{"formula": "cubic uranium dioxide", "sg": "Fm3̄m", "xc": "MS2", "unit-cell volume [Å³]": 159.2, "number of formula units Z": 4}
{"formula": "rhombohedral GeSi₉", "sg": "R3m", "xc": "SevenNet-0 (machine-learned potential)", "unit-cell volume (hexagonal axes) [Å³]": 620.5, "number of formula units Z": 3}
{"formula": "cubic spinel zinc indate", "xc": "SevenNet-l3i5 (machine-learned potential)", "unit-cell volume [Å³]": 743.9, "number of atoms in the cell": 56}
{"formula": "tetragonal CdSnO₂", "sg": "P4mm", "xc": "r2SCAN+D3(BJ)", "unit-cell volume [Å³]": 66.80, "number of formula units Z": 1}
{"formula": "rhombohedral Nb₃TaHf₂N₆", "sg": "R32", "xc": "r2SCAN+SOC", "unit-cell volume (hexagonal axes) [Å³]": 393.5, "number of formula units Z": 3}
{"formula": "La3Mg", "sg": "Pm-3m", "xc": "PBE", "unit-cell volume (Z = 1) [Å³]": 134.9, "volume per atom [Å³]": 33.73}
{"formula": "tetragonal Pt₅Co₄", "sg": "I4/mmm", "xc": "PBEsol", "unit-cell volume (18 atoms) [Å³]": 238.2, "volume per atom [Å³]": 13.23}
{"formula": "rhombohedral InY₂S", "sg": "R3̄m", "xc": "PET-OMat-S (machine-learned potential)", "unit-cell volume (hexagonal axes, Z = 3) [Å³]": 301.7}
{"formula": "orthorhombic Er₂TeS₂", "sg": "Immm", "xc": "HSE06+D3", "unit-cell volume [Å³]": 278.3, "number of atoms in the cell": 10}
{"formula": "monoclinic Sn₂SbTe₂Se", "sg": "Pm", "xc": "rVV10", "unit-cell volume [Å³]": 398.3, "number of atoms in the cell": 12, "volume per atom [Å³]": 33.19}
{"formula": "cubic rubidium sulfide", "xc": "PET-MAD-S 1.6 (machine-learned potential)", "unit-cell volume [Å³]": 466.6, "number of formula units Z": 4}
{"formula": "ZnGaAlS4", "sg": "I-4", "xc": "PBEsol", "unit-cell volume [Å³]": 285.2, "number of formula units Z": 2}
{"formula": "hexagonal TaNaO₂", "sg": "P6₃/mmc", "xc": "r²SCAN", "unit-cell volume (Z = 2) [Å³]": 86.40, "volume per atom [Å³]": 10.80}
{"formula": "ScCu2Ga3", "sg": "P6/mmm", "xc": "HSE06", "unit-cell volume (6 atoms) [Å³]": 93.84, "volume per atom [Å³]": 15.64}
{"formula": "rhombohedral ordered SnS₁.₇₅Se₀.₂₅", "sg": "R3m", "xc": "PET-MAD-S 1.6 (machine-learned potential)", "unit-cell volume (hexagonal axes) [Å³]": 864.2, "number of atoms in the cell": 36}
{"formula": "tetragonal TcRb₂CsO₄", "sg": "I4̄", "xc": "HSE06", "unit-cell volume (16 atoms) [Å³]": 368.4, "volume per atom [Å³]": 23.02}
{"formula": "VW2Si3Ge3", "sg": "Cm", "xc": "MACE-MPA-0 (machine-learned potential)", "unit-cell volume [Å³]": 254.8, "number of formula units Z": 2}
{"formula": "HfNb2C2", "sg": "Immm", "xc": "LDA", "unit-cell volume (Z = 2) [Å³]": 133.7}
{"formula": "Ti3C2N", "sg": "I4/mmm", "xc": "r²SCAN", "unit-cell volume [Å³]": 119.2, "number of formula units Z": 2}
{"formula": "gittinsite (ZrCaSi₂O₇)", "xc": "r²SCAN", "unit-cell volume [Å³]": 274.2, "number of formula units Z": 2, "volume per atom [Å³]": 12.46}
{"formula": "monoclinic FeLiAs₂O₇", "sg": "C2", "xc": "PBEsol", "unit-cell volume (22 atoms) [Å³]": 258.1}
{"formula": "rhombohedral In₅N₃P₂", "sg": "R3̄m", "xc": "HISS", "unit-cell volume (hexagonal axes, 30 atoms) [Å³]": 454.6}
{"formula": "trigonal NbTi₅C₃", "sg": "P31m", "xc": "GFN1-xTB (tight binding)", "unit-cell volume (Z = 1) [Å³]": 107.4, "volume per atom [Å³]": 11.93}
{"formula": "cristobalite-type phosphorus oxynitride", "sg": "I2₁2₁2₁", "xc": "r²SCAN", "unit-cell volume [Å³]": 149.3, "number of formula units Z": 4}
{"formula": "orthorhombic Ga₂B₄N₃P₃", "sg": "C222", "xc": "LDA", "unit-cell volume (Z = 2) [Å³]": 245.8}
{"formula": "SrCaZnIn", "sg": "F-43m", "xc": "r²SCAN", "unit-cell volume (16 atoms) [Å³]": 465.6}
{"formula": "orthorhombic MoZr₃N₂", "sg": "Imm2", "xc": "PBE", "unit-cell volume [Å³]": 184.8, "number of atoms in the cell": 12}
{"formula": "rhombohedral Cr₃Mn₂NaS₈", "sg": "R3m", "xc": "r²SCAN", "unit-cell volume (hexagonal axes, 42 atoms) [Å³]": 797.2}
{"formula": "triclinic CsSbH₂Cl₈", "sg": "P1̄", "xc": "r2SCAN+rVV10", "unit-cell volume [Å³]": 305.8, "number of atoms in the cell": 12}
{"formula": "RhO2", "sg": "P42/mnm", "xc": "optB88-vdW", "unit-cell volume [Å³]": 64.12, "number of formula units Z": 2}
{"formula": "monoclinic AlNaSe₂", "sg": "C2/m", "xc": "PBEsol", "unit-cell volume [Å³]": 487.1, "number of atoms in the cell": 16}
{"formula": "HgIn2Se4", "sg": "I-4", "xc": "HSE06", "unit-cell volume [Å³]": 415.4, "number of atoms in the cell": 14}